According to r2SCAN, Hg<sub>5</sub>Pd<sub>6</sub>Ni (P4/mmm) has an incompressibility of 134 GPa.
At the r2SCAN level, Mg<sub>5</sub>P<sub>8</sub> (C2/m) shows an incompressibility of 67 GPa.
According to r2SCAN, PtBaN (P4<sub>2</sub>/mmc) has an incompressibility of 101 GPa.
At the r²SCAN+rVV10 level, NiK<sub>2</sub>As<sub>2</sub> (Cmcm) shows an incompressibility of 27 GPa.
According to LDA, MgGe<sub>2</sub> (R-3m) has an incompressibility of 56 GPa.
At the r2SCAN level, La4SnGe (P21/m) shows an incompressibility of 46 GPa.
According to BEEF-vdW, chalcopyrite AGS (I-42d) has an incompressibility of 54 GPa. Experimentally, it has a bulk modulus of 60 GPa (isothermal, static compression).
According to r2SCAN, B1 holmium monoarsenide has an incompressibility of 85 GPa.